Mg6Sb2Te3 (space group Imm2) was studied in HSE06 hybrid DFT, where its calculated min. direct gap equals 1.61 eV and its calculated band gap including spin-orbit coupling equals 1.60 eV.

B2O3 (space group P212121) was studied in HSE06+D3, where its calculated min. direct gap equals 8.21 eV, its volumetric mass density equals 2.02 g/cm3 and its ΔE vs. competing phases equals 36 meV atom⁻¹. In experiments on B2O3 (amorphous, vitreous), the density is 1.844 g/cm³ (298 K).

Within HSE06 hybrid DFT, PdTi3O8 (space group Pmmm) is found to have a calculated min. direct gap of 1.07 eV, a calculated band gap including spin-orbit coupling of 1.09 eV, a volumetric mass density of 5.07 g/cm3 and a ΔE vs. competing phases of 67 meV atom⁻¹.

Within HSE06 hybrid DFT, NaCaBeCl5 (space group C2/c) is found to have a calculated min. direct gap of 6.81 eV and a calculated band gap including spin-orbit coupling of 6.81 eV.

Within r2SCAN+rVV10, K2CdUS4 (space group P2/m) is found to have a calculated min. direct gap of 0.71 eV and a calculated band gap including spin-orbit coupling of 0.38 eV.

SmCrS3 (space group Pnma) was studied in r2SCAN meta-GGA (remark: 4f levels left out), where its calculated min. direct gap equals 0.65 eV.

Within r2SCAN+rVV10, Si3As4O12 (space group I-43d) is found to have a calculated min. direct gap of 5.49 eV.

C7H8N2O2 (space group P-1) was studied in HSE06 hybrid DFT, where its calculated min. direct gap equals 3.70 eV and its calculated band gap including spin-orbit coupling equals 3.33 eV.